* RbCeCuSe3 [Cmcm]: r²SCAN+rVV10 volume of the unit cell (24 atoms) 661.0 Å³
* mercury sulfide [P63mc]: LDA unit cell volume 198.3 Å³, number of atoms in the cell 8, volume per atom 24.79 Å³
* NbVB3 [Cmcm]: r2SCAN cell volume 183.4 Å³, number of atoms in the cell 20
* cubic cesium lead bromide [Pm-3m]: PBE cell volume V 216.6 Å³, number of atoms in the cell 5
* Mg3Al [Pm-3m]: MS0 unit-cell volume (Z = 1) 83.24 Å³
* Co6PtNi [P-6m2]: SevenNet-l3i5 (machine-learned potential) volume of the conventional unit cell 92.06 Å³, number of formula units Z 1
* KAgO [P4/nmm]: HSE06 cell volume 104.3 Å³, number of formula units Z 2
* WFePd4 [P4/mmm]: r2SCAN unit cell volume 87.54 Å³, number of formula units Z 1